Simulation summary

With DFT-r2SCAN, we obtain for In4P3Sb (space group R3m, No. 160) a unit cell volume (hexagonal axes) of 671.5 Å³ and a number of atoms in the cell of 24.
With r²SCAN+rVV10, we obtain for silver bismuth telluride (space group R-3m, No. 166) a unit cell volume (hexagonal axes) of 348.4 Å³ and a number of formula units Z of 3.
Calculations on wurtzite manganese(II) telluride with r²SCAN+rVV10 (remark: not the ground state) yield a unit cell volume (Z = 2) of 127.8 Å³.
With PET-MAD-S 1.6 (machine-learned potential), we obtain for Li2TlAl (space group Fm-3m) a unit cell volume of 282.8 Å³ and a number of formula units Z of 4.
With DFT-HSE06, we obtain for Pt2B (space group Pnnm) a unit cell volume of 77.68 Å³, a number of formula units Z of 2 and a volume per atom of 12.95 Å³.
With DFT-r2SCAN, we obtain for Sc2C3N6 (space group R-3c, No. 167) a unit cell volume (hexagonal axes, Z = 6) of 890.4 Å³.
Calculations on the Nb-Ru compound Nb4Ru (space group I4/m, No. 87) with optPBE-vdW yield a unit cell volume (10 atoms) of 172.3 Å³.
With DFT (LDA), we obtain for CsKTe (space group F-43m) a unit cell volume of 577.1 Å³ and a number of formula units Z of 4.
Calculations on calcium magnesium telluride (Ca4MgTe5) (space group R-3m, No. 166) with DFT-PBEsol yield a unit cell volume (hexagonal axes) of 900.9 Å³, a number of formula units Z of 3 and a volume per atom of 30.03 Å³.
Calculations on hexagonal indium(III) nitride with DFT-PBEsol yield a unit cell volume (4 atoms) of 61.58 Å³ and a volume per atom of 15.39 Å³.
Calculations on Ti2Cr4Ge3C3 (space group C2/c, No. 15) with DFT-r2SCAN yield a unit cell volume (Z = 4) of 577.0 Å³.
Calculations on Ti2TaAl3 (space group Pmmm) with EAM (force field) (remark: doubtful: it relaxed to a cell whose proportions differ from the given one's by over 8%) yield a unit cell volume of 105.8 Å³ and a number of atoms in the cell of 6.